First-principles data

HfIrGa5 (P4/mmm), Ge substituting for Ga (12-fold site), 20% Ge by DFT-PBEsol => density of states within about 0.4 eV of the Fermi level 0.352 states/eV per atom
Ca3EuSn8 (P-3m1) by DFT-PBEsol => density of states within about 0.4 eV of the Fermi level 0.532 states/eV per atom, spin polarisation near the Fermi level 67.13 %, shear modulus (Hill average) 17.64 GPa, Young's modulus (Hill average) 46.14 GPa, elastic constant C11 79.13 GPa, elastic constant C12 35.84 GPa
hexagonal vanadium diboride by BEEF-vdW => density of states within about 0.4 eV of the Fermi level 0.412 states/eV per atom, Drude plasma energy (mean over directions) 5.936 eV, Drude plasma energy (in the basal plane) 5.625 eV, Drude plasma energy (along c) 6.514 eV, resistivity times mean free path, ρλ (mean over directions) 7.244 10⁻¹⁶ Ω m², resistivity times mean free path, ρλ (in the basal plane) 7.861 10⁻¹⁶ Ω m²
Fe3Co6Ni2Pd4 (Cm), ordered, space group Cm, 67% unlike pairs by DFT-PBEsol => density of states within about 0.4 eV of the Fermi level 1.185 states/eV per atom, spin polarisation near the Fermi level -61.51 %, largest spin moment on one atom 2.642 μB
Ta2Co3Ru (R-3m) by DFT-PBEsol => density of states within about 0.4 eV of the Fermi level 1.387 states/eV per atom, spin polarisation near the Fermi level -2.51 %, largest spin moment on one atom 0.136 μB
LaGa2Al2 (I4/mmm), Ge substituting for Al, 25% Ge by DFT-PBEsol => density of states within about 0.4 eV of the Fermi level 0.448 states/eV per atom
Sr2Cu4Ga3Sn (P-4m2), Pd substituting for Cu (site 3 of 3), 6.25% Pd by DFT-r2SCAN => density of states within about 0.4 eV of the Fermi level 0.425 states/eV per atom
Y2TiN3 (Cmmm) by DFT-PBEsol => density of states within about 0.4 eV of the Fermi level 0.271 states/eV per atom